{"formula": "Na4AuSn", "sg": "Fmmm", "xc": "r2SCAN meta-GGA", "E_f [eV/atom]": -0.27}
{"formula": "AgInSnSe₄ (silver indium tin selenide)", "sg": "Imma", "xc": "r²SCAN+rVV10", "E_f [eV/atom]": -0.48}